Computed values

1. ZrOS in P213, interstitial O: r2SCAN with HSE06 band edges E<sub>ZPL</sub> (hole capture, initial charge -2) 2.35 eV, relaxation energy E<sub>rel</sub> (hole capture, initial charge -2) 1.24 eV, photoluminescence peak energy for radiative recombination of a valence-band hole with the defect in charge state -2 1.10 eV, emission linewidth at 300 K for hole capture by the -2 charge state 0.64 eV
2. In<sub>2</sub>TlRb<sub>3</sub>O<sub>6</sub> in C2/m: DFT-r2SCAN energy separation between the two highest valence bands 0.00 eV
3. ZnHg<sub>4</sub>S<sub>2</sub>Se<sub>3</sub> in Imm2: DFT-HSE06 calculated band gap 0.4 eV
4. Tl<sub>2</sub>Ba in P6<sub>3</sub>/mmc: DFT-r2SCAN electron occupation of the 5p subshell per barium atom 5.9, occupied Ba 5p band centre relative to E<sub>F</sub> -14.36 eV, electron occupation of the 6s subshell per thallium atom 1.5, occupied Tl 6s band centre relative to E<sub>F</sub> -6.57 eV, electron occupation of the 6p subshell per thallium atom 2.3, occupied Tl 6p band centre relative to E<sub>F</sub> -2.08 eV
5. junction between GaSb<sub>0.1875</sub>P<sub>0.8125</sub> and MgSe<sub>0.4375</sub>S<sub>0.5625</sub> (substrate: GaAs(110)): HSE06 + SOC barrier height for holes going from GaSb0.1875P0.8125 to MgSe0.4375S0.5625 2.103 eV, calculated bandgap of GaSb0.1875P0.8125 1.537 eV, calculated bandgap of MgSe0.4375S0.5625 3.889 eV
6. Zr2TiSe6 in C2/m, electrons: HSE06 + SOC Seebeck coefficient at 900 K and a carrier concentration of 1e+18 cm⁻³ 63 μV K⁻¹, Seebeck coefficient at 900 K and a carrier concentration of 1e+19 cm⁻³ -139 μV K⁻¹, Seebeck coefficient at 900 K and a carrier concentration of 1e+20 cm⁻³ -321 μV K⁻¹, Seebeck coefficient at 900 K and a carrier concentration of 1e+21 cm⁻³ -151 μV K⁻¹
7. WN in Cm: DFT-r2SCAN electron-phonon resistivity at 300 K 26 μΩ-cm
8. Ni<sub>4</sub>ZrAs<sub>2</sub> in P4<sub>2</sub>/mnm: DFT-r2SCAN elastic constant C<sub>11</sub> 257 GPa, elastic constant C<sub>12</sub> 142 GPa, elastic constant C<sub>13</sub> 149 GPa, elastic constant C<sub>33</sub> 291 GPa, elastic constant C<sub>44</sub> 79.8 GPa, elastic constant C<sub>66</sub> 81.0 GPa
9. alpha-NdB<sub>3</sub>O<sub>6</sub>, negative charge carriers (e⁻): DFT-HSE06 Seebeck coefficient at 600 K and a carrier concentration of 1e+18 cm⁻³ -765 μV K⁻¹, Seebeck coefficient at 600 K and a carrier concentration of 1e+19 cm⁻³ -566 μV K⁻¹, Seebeck coefficient at 600 K and a carrier concentration of 1e+20 cm⁻³ -368 μV K⁻¹, Seebeck coefficient at 600 K and a carrier concentration of 1e+21 cm⁻³ -170 μV K⁻¹
10. Ca<sub>3</sub>AtO<sub>6</sub> in R-3: DFT-r2SCAN hull distance 0.0 meV atom⁻¹, volumetric mass density 4.66 g/cm^3, formation energy with SOC -2.117 eV/atom
11. AgBS<sub>2</sub> in C2/c: DFT-PBEsol formation enthalpy -0.3 eV/atom
12. IrFe<sub>4</sub>V in F-43m: DFT-r2SCAN D(E<sub>F</sub>) with spin-orbit interaction 1.04 per eV per atom, binding energy per atom relative to free atoms (SOC included) 4.99 eV/atom
13. CdY<sub>2</sub>Cl<sub>8</sub> in C2/m: r2SCAN+rVV10 hull distance 22 meV atom⁻¹, cohesive energy 4.20 eV/atom, volumetric mass density 3.51 g/cm^3
14. AlGa<sub>3</sub>V<sub>4</sub> in Pm: DFT-r2SCAN V 3d contribution to N(E<sub>F</sub>) in states per eV per V atom 0.55, Ga 4s contribution to N(E<sub>F</sub>) in states per eV per Ga atom 0.018, Ga 4p contribution to N(E<sub>F</sub>) in states per eV per Ga atom 0.086, Al 3p contribution to N(E<sub>F</sub>) in states per eV per Al atom 0.090
15. Pt<sub>9</sub>Ta<sub>2</sub>Mg in P4/mmm: DFT-r2SCAN magnitude of e²qQ/h at the Ta site 55.7 MHz, highest zero-field quadrupole resonance frequency of the Ta nuclei 11.9 MHz
16. AlAgSeS in I2<sub>1</sub>2<sub>1</sub>2<sub>1</sub>: DFT-r2SCAN nearest-neighbour Al–S distance 2.27 Å, nearest-neighbour Al–Se distance 2.39 Å, nearest-neighbour Ag–S distance 2.57 Å
17. SnCdNa<sub>2</sub>Se<sub>4</sub> in I-4: r2SCAN+D3(BJ)-ATM direction-averaged hole mass m<sub>h</sub> (harmonic mean) 0.578 m0
18. Ru<sub>3</sub>Sc<sub>3</sub>SiP<sub>2</sub> in P-62m: DFT-r2SCAN average Bader charge of Sc 1.62 e, average Bader charge of Ru -0.78 e, average Bader charge of Si 0.27 e, average Bader charge of P -1.39 e
19. HfRh8 in I4/mmm: DFT-r2SCAN D(E<sub>F</sub>) with spin-orbit interaction 1.11 per eV per atom, binding energy per atom relative to free atoms (SOC included) 5.63 eV/atom
20. CoY<sub>3</sub> in Pnma: DFT-HSE06 (remark: doubtful: it includes the strain energy of another functional's geometry) formation enthalpy 0.0 eV/atom
21. HfTi2Pt4Sb4 in I-42m: DFT-r2SCAN B/G 2.58, longitudinal acoustic velocity 4.33 km/s, sound velocity v<sub>T</sub> (shear mode) 2.19 km/s, mean sound speed 2.45 km/s, Θ<sub>D</sub> 261 K, glass limit of κ<sub>lat</sub> 0.62 W/(m K)
22. Y<sub>3</sub>C<sub>2</sub> in R-3m, at 5 GPa: DFT-r2SCAN volume 20 Å3/atom
23. IrFeCr in P-6m2: DFT-r2SCAN maximum ρλ over the transport axes 26.6 ×10⁻¹⁶ Ω m²
24. Ir<sub>5</sub>Mn in P2/m: DFT-PBEsol electronic mean free path λ at T = 300 K weighted by contribution to the current 6.1 nm, magnitude of the current spin polarization 0.0 %